Simulation summary

formula, space group, theory, result
trigonal MoS2Se2W, P3m1, GFN1-xTB (tight binding), unit cell volume 219.4 Å³; number of atoms in the cell 12
monoclinic BKO8P2Sr, Cc, r2SCAN, cell volume 710.8 Å³; number of formula units Z 4; volume per atom 13.67 Å³
orthorhombic Co5Fe3, Imm2, r2SCAN, cell volume (16 atoms) 180.6 Å³
LiTlO2, R-3m, r2SCAN, "volume of the unit cell (hexagonal axes, Z = 3) 142.8 Å³"
alpha-Ta5Si3, I4/mcm, PBE, cell volume 513.1 Å³; number of atoms in the cell 32
rocksalt SY, Fm-3m, SCAN, cell volume V 168.6 Å³; number of atoms in the cell 8
rhombohedral Mo3Nb3SiSn, R3, r2SCAN, "unit cell volume (hexagonal axes, Z = 3) 396.2 Å³; volume per atom 16.51 Å³"
HfGeO4, I41/a, HSE06, unit cell volume (Z = 4) 247.4 Å³; volume per atom 10.31 Å³
tetragonal Hf2Si2TaW, P-4m2, r2SCAN-L, unit cell volume 103.5 Å³; number of formula units Z 1
hexagonal B4NbTi2Zn, P-6m2, r2SCAN, cell volume V 87.52 Å³; number of atoms in the cell 8; volume per atom 10.94 Å³
rhombohedral Au2BrO3, R-3m, PBEsol, "cell volume (hexagonal axes, 36 atoms) 591.5 Å³"
tetragonal Ni2RuSi2, I4/mmm, SevenNet-0 (machine-learned potential), unit cell volume (10 atoms) 125.9 Å³
MnP-type PdGe, Pnma, PET-MAD-S 1.6 (machine-learned potential), unit cell volume (8 atoms) 129.7 Å³
CaLa2Zn, P4/mmm, r2SCAN, conventional cell volume (Z = 1) 135.6 Å³
monoclinic Ag2Se6Sn3Y, C2/m, r2SCAN+rVV10, volume of the unit cell (Z = 2) 590.4 Å³
orthorhombic N5Ti4V, Immm, r2SCAN, volume of the conventional unit cell (Z = 2) 187.0 Å³; volume per atom 9.352 Å³
hexagonal BHf2, P-6m2, r2SCAN, conventional cell volume (Z = 24) 1155 Å³
tetragonal AgAl4CuNi6, I4/mmm, HSE06, volume of the conventional unit cell (24 atoms) 288.9 Å³
hexagonal AlAuTi, P-6m2, HSE06, cell volume 49.17 Å³; number of formula units Z 1; volume per atom 16.39 Å³
rhombohedral CaO2Sr, R-3m, AM05, unit cell volume (hexagonal axes) 184.5 Å³; number of formula units Z 3
CaGaGeH, P3m1, PET-OMAD-S (machine-learned potential), unit cell volume 67.72 Å³; number of formula units Z 1
rhombohedral BiGaSeTe2, R3m, PBE+D3(BJ), volume of the unit cell (hexagonal axes) 422.4 Å³; number of atoms in the cell 15
Cu3Ni(OH)6Br2, R-3m, r2SCAN+U, volume of the unit cell (hexagonal axes) 591.8 Å³; number of atoms in the cell 54
chalcopyrite CuInSe2, I-42d, PET-OMat-S (machine-learned potential), cell volume 405.7 Å³; number of formula units Z 4